Computed values

KNbSe3 (R3m) / PBE / unit cell volume (hexagonal axes): 421.2 Å³ / number of formula units Z: 3 / volume per atom: 28.08 Å³
FrK2F3 (P-3m1) / r²SCAN / conventional cell volume (6 atoms): 132.3 Å³